La3TeO7 (Cmcm) was studied in DFT (r2SCAN), where its nearest neighbours (Te–O) equals 2.05 Å and its nearest neighbours (La–O) equals 2.34 Å. Within DFT (r2SCAN), Sc9MgIn2 (P4/mmm) is found to have a nearest neighbours (Sc–In) of 3.19 Å, a nearest neighbours (Sc–Sc) of 3.19 Å and a nearest neighbours (Sc–Mg) of 3.21 Å. Within DFT (r2SCAN), CaAu3Ga (Pa-3) is found to have a nearest neighbours (Au–Ga) of 2.58 Å and a nearest neighbours (Ca–Au) of 3.12 Å. PbGe₅Br₁₂ (C2/m) was studied in r2SCAN+rVV10, where its nearest neighbours (Ge–Br) equals 2.81 Å and its nearest neighbours (Pb–Br) equals 3.01 Å. Within r2SCAN+U, CuU3O10 (P-1) is found to have a nearest neighbours (U–O) of 1.80 Å and a nearest neighbours (Cu–O) of 1.96 Å. Li₂C₂N₈·2H₂O (P1̄) was studied in r2SCAN+rVV10, where its nearest neighbours (O–H) equals 0.99 Å, its nearest neighbours (N–N) equals 1.31 Å, its nearest neighbours (C–N) equals 1.34 Å and its nearest neighbours (Li–O) equals 1.97 Å. CaMg14NiO16 (Pmmm) was studied in r2SCAN+U, where its nearest neighbours (Mg–O) equals 2.01 Å, its nearest neighbours (Ni–O) equals 2.01 Å and its nearest neighbours (Ca–O) equals 2.13 Å. Within DFT (r2SCAN), Sc5Se4 (I4/m) is found to have a nearest neighbours (Sc–Se) of 2.67 Å. Sc8PSe4S3 (R-3m) was studied in DFT (r2SCAN), where its nearest neighbours (Sc–P) equals 2.55 Å, its nearest neighbours (Sc–S) equals 2.58 Å and its nearest neighbours (Sc–Se) equals 2.77 Å. Within DFT (r2SCAN), GaPt₃Ca₂Si₄ (P4̄m2) is found to have a nearest neighbours (Pt–Si) of 2.39 Å, a nearest neighbours (Ga–Si) of 2.53 Å and a nearest neighbours (Ca–Si) of 3.14 Å. Within DFT (r2SCAN), TbAl2Ge2 (P-3m1) is found to have a nearest neighbours (Al–Ge) of 2.53 Å and a nearest neighbours (Tb–Ge) of 3.00 Å. In₄PdBa (Cmcm) was studied in DFT (r2SCAN), where its nearest neighbours (Pd–In) equals 2.66 Å, its nearest neighbours (In–In) equals 2.96 Å and its nearest neighbours (Ba–In) equals 3.43 Å.